Calculated properties

With DFT-r2SCAN, we obtain for La4Ga6O15 (space group Ima2) a dE_g/dP of 46.9 meV/GPa, a calculated derivative of the band gap with respect to ln V of -6.13 eV, a calculated volume deformation potential of the minimum direct band gap of -6.12 eV and a bulk modulus (K) of 131 GPa.

With r²SCAN shifted to the HSE06 gap, we obtain for AgTa3O8 (space group P21/c) a photon energy at which the direct absorption coefficient reaches 1 μm⁻¹ of 3.90 eV, a calculated absorption onset relative to the band gap of 0.12 eV, a photon energy at which the direct absorption coefficient reaches 10 μm⁻¹ of 4.03 eV, a direct absorption coefficient at 589 nm of 0.00 per μm and an ideal solar cell efficiency η (thickness L = 0.5 μm, direct absorption) of 0.1 %.

With DFT-r2SCAN, we obtain for La6ON5 (space group C2/m) a calculated band gap of 0.00 eV.

With DFT-r2SCAN, we obtain for FeCo2Rh9 (space group P4/mmm) (remark: metallic, and in good metals electrons carry most of the heat) a ratio of bulk modulus to shear modulus of 2.09, a longitudinal sound velocity v_L of 5.98 km/s, a speed of sound (transverse waves) of 3.23 km/s, a mean acoustic wave velocity of 3.60 km/s, a characteristic Debye temperature Θ of 452 K and a minimum lattice contribution to the thermal conductivity of 1.2 W m-1 K-1.

With r²SCAN+rVV10, we obtain for InSbSe2 (space group R-3m) (evaluated at temperature T = 300 K) (remark: metallic, and in good metals electrons carry most of the heat; the lattice part leaves out scattering by electrons, so may be too high) a phonon thermal conductivity of 1.1 W m-1 K-1, an isotopically pure lattice thermal conductivity of 1.1 W m-1 K-1, a lattice thermal conductivity at a grain size of 100 nm of 1.1 W m-1 K-1, a phonon thermal diffusivity D_ph of 0.75 mm²/s, a C_V of 1.53 MJ/(m³ K) and an anharmonic linewidth/frequency (heat-capacity-weighted, %) of 7.6.

With DFT-r2SCAN, we obtain for IrNiFe14 (space group Cmmm) an average Bader charge of Fe of 0.11 e, an average Bader charge of Ni of -0.29 e and an average Bader charge of Ir of -1.24 e.

Calculations on a neutral Rh_Mo center (site 3 of 3) in Rh5Mo3 (space group Amm2) (32-atom host supercell, Rh-rich regime) with DFT-r2SCAN yield a formation enthalpy of -0.41 eV.

With HISS+SOC, we obtain for a neutral v_V center (site 1 of 5) in IrV11 (space group C2/m) (24-atom supercell) a density of states N(E) averaged over approximately E_F ± 0.4 eV of 0.867 states/eV per atom.

With PET-OMat-S (machine-learned potential), we obtain for MnRhNiAl (space group F-43m) (remark: without LO-TO splitting) a highest optical phonon frequency at Γ of 296 cm^-1.

With DFT-r2SCAN, we obtain for Co3Y2Ge (space group R-3m) a Curie-Weiss temperature θ_CW of 1130 K.

With DFT-r2SCAN, we obtain for KAcCuO3 (space group C2/m) a magnetic ordering temperature in the mean-field approximation of 435 K, a Curie-Weiss temperature θ_CW of -329 K, a magnon energy bandwidth of 450 meV and a speed of the fastest magnons of 270 km/s.

With PET-MAD-S 1.6 (machine-learned potential), we obtain for AlWTa2 (space group P4/mmm) an enthalpy of formation of -0.13 eV atom⁻¹.

With DFT-r2SCAN, we obtain for Al5Au5Ba2 (space group Amm2) a DOS at E_F with SOC of 0.31 per eV per atom.

With SevenNet-0 (machine-learned potential), we obtain for CoTa7 (space group Pm-3) a longitudinal sound speed in the polycrystalline material of 4.126 km/s, a shear sound speed (polycrystalline) of 1.713 km/s and a Debye temperature from elastic constants of 222.0 K.

Calculations on CrGa2Te4 (space group P-3m1) with r²SCAN+rVV10 yield an energy cost of exfoliation per unit area (ΔE_exf) of 18.3 meV/Å², an exfoliation energy E_exf of 39 meV per atom, a density of states D(E_F) of the free-standing layer of 0.38 per eV per atom, a work function W of the 2D sheet of 3.81 eV and a net magnetisation M of the isolated layer of 3.85 μB per formula unit.

With r²SCAN with HSE06 band edges, we obtain for Se vacancy in Cu3SbSe3 (space group Pnma) (site 8d at 0.16 0.06 0.84, in the growth that favours it most) (remark: further charges may be stable) a ΔH_f (E_F = E_VBM + E_g/2) of 1.72 eV.